Formula, Symmetry, observed, Method, Remark, Result
CH3N4NaO2, "P21/c, No. 14", -, r2SCAN and r2SCAN+rVV10, -, optical permittivity ε_opt 2.43; ε_ion 1.67; index of refraction 1.56; double refraction 0.228; below-gap reflectance 0.048; electronic part of the polarisability (αel) 8.20 Å³ per formula unit
NaTlF4, "P3121, No. 152", -, HSE06, -, optical permittivity ε_opt 2.46; index of refraction 1.57; double refraction 0.011; below-gap reflectance 0.049; electronic part of the polarisability (αel) 6.21 Å³ per formula unit
Ba6Mn5O15, "R32, No. 155", -, HSE06, -, optical permittivity ε_opt 4.44; index of refraction 2.11; double refraction 0.278; below-gap reflectance 0.127; electronic part of the polarisability (αel) 48.0 Å³ per formula unit
BaSrMgWO6, F-43m, -, r2SCAN, -, optical permittivity ε_opt 4.14; ε_ion 21.1; index of refraction 2.03; double refraction 0.000; below-gap reflectance 0.116; electronic part of the polarisability (αel) 15.7 Å³ per formula unit
La3CoO6, Cmc21, -, HSE06, -, optical permittivity ε_opt 4.14; index of refraction 2.04; double refraction 0.097; below-gap reflectance 0.116; electronic part of the polarisability (αel) 19.3 Å³ per formula unit
Mg2WO5, "Cmcm, No. 63", -, r2SCAN, -, optical permittivity ε_opt 3.86; index of refraction 1.96; double refraction 0.138; below-gap reflectance 0.106; electronic part of the polarisability (αel) 11.1 Å³ per formula unit; maximum polar LO phonon wavenumber 916 cm^-1
silica (SiO2), "Ibam, No. 72", "SiO2 (amorphous): electronic permittivity = 2.098 (extrapolated from visible refractive index, refractive index dispersion); SiO2 (quartz, P3121): refractive index = 1.544 (optical frequencies), size of the birefringence = 0.0088 (single crystal, at 1000 nm)", r2SCAN, has imaginary modes, optical permittivity ε_opt 2.35; index of refraction 1.53; double refraction 0.010; below-gap reflectance 0.044; electronic part of the polarisability (αel) 2.87 Å³ per formula unit; maximum polar LO phonon wavenumber 1274 cm^-1
LaMgAuP2, "P3m1, No. 156", -, HSE06, -, optical permittivity ε_opt 12.6; index of refraction 3.55; double refraction 0.034; below-gap reflectance 0.315; electronic part of the polarisability (αel) 20.7 Å³ per formula unit
BaMgO2, "P3121, No. 152", -, r2SCAN, -, optical permittivity ε_opt 3.40; lowest optical phonon frequency at Γ 85 cm^-1; maximum phonon frequency ω_max at Γ (with NAC) 669 cm^-1; lowest polar transverse optical phonon frequency ωTO 163 cm^-1; static birefringence Δn(0) 0.184
Ho3GaO6, "Cmc21, No. 36", -, HSE06, -, optical permittivity ε_opt 3.69; index of refraction 1.92; double refraction 0.036; below-gap reflectance 0.099; electronic part of the polarisability (αel) 14.6 Å³ per formula unit
potassium tetracyanopalladate(II) (K2Pd(CN)4), "P21/c, No. 14", -, HSE06, -, optical permittivity ε_opt 2.32; index of refraction 1.52; double refraction 0.204; below-gap reflectance 0.043; electronic part of the polarisability (αel) 16.3 Å³ per formula unit
NbVF6, "Fm-3m, No. 225", -, r2SCAN+U and HSE06, has imaginary modes, optical permittivity ε_opt 2.69; ε_ion 1.97; index of refraction 1.64; double refraction 0.000; below-gap reflectance 0.059; electronic part of the polarisability (αel) 11.3 Å³ per formula unit
beta-HfB2O5, -, -, r2SCAN0, -, optical permittivity ε_opt 3.49; lowest optical phonon frequency at Γ 117 cm^-1; maximum phonon frequency ω_max at Γ (with NAC) 1360 cm^-1
Rb2CrF6, "Fm-3m, No. 225", -, r2SCAN+U and HSE06, -, optical permittivity ε_opt 2.11; ε_ion 3.08; index of refraction 1.45; double refraction 0.000; below-gap reflectance 0.034; electronic part of the polarisability (αel) 9.86 Å³ per formula unit
Cu2As4S3Cl2, P21/m, -, HSE06, -, optical permittivity ε_opt 5.84; index of refraction 2.42; double refraction 0.163; below-gap reflectance 0.172; electronic part of the polarisability (αel) 35.9 Å³ per formula unit
sodium sulfite (Na2SO3), "P-3, No. 147", "refractive index = 1.565 (hexagonal, at 589 nm, anisotropic crystal)", r2SCAN, -, optical permittivity ε_opt 2.44; ε_ion 3.84; index of refraction 1.56; double refraction 0.052; below-gap reflectance 0.048; electronic part of the polarisability (αel) 6.04 Å³ per formula unit